First-principles data

formula, symmetry, functional, remark, result
BaO2, "I41/amd, #141", GGA-PBEsol, doubtful, unit cell volume (Z = 4) 293.1 Å³
AuTa, "Cmcm, #63", LDA, -, unit cell volume (Z = 4) 134.2 Å³
CoMnCS, Pmn21, MACE-MPA-0 (machine-learned potential), doubtful: it relaxed to a cell whose proportions differ from the given one's by over 8%, unit cell volume 88.69 Å³; number of atoms in the cell 8; volume per atom 11.09 Å³
AgHg2AlTe4, I-42m, HSE, -, unit cell volume 528.5 Å³; number of formula units Z 2
B2CrHf2, "P4/mbm, #127", r²SCAN, -, unit cell volume (10 atoms) 127.5 Å³
SSiTe, "P2/m, #10", rVV10, -, unit cell volume 142.2 Å³; number of atoms in the cell 6
C2H6Cu, P21/c, HSE06+D3(BJ), -, unit cell volume (18 atoms) 134.4 Å³
Ag3Ni2Rh, "P4/mmm, #123", LDA, -, unit cell volume (Z = 1) 81.32 Å³
AgCu3In5, "I-4m2, #119", r²SCAN, -, unit cell volume (Z = 2) 363.8 Å³; volume per atom 20.21 Å³
C2CdN2Se2, P21/c, optB88-vdW, -, unit cell volume 286.1 Å³; number of atoms in the cell 14; volume per atom 20.43 Å³
AgC2O6Pb, "C2/c, #15", r²SCAN, -, unit cell volume (Z = 4) 514.0 Å³; volume per atom 12.85 Å³
W2Re2SSe7, P3m1, rev-vdW-DF2, -, unit cell volume 240.3 Å³; number of formula units Z 1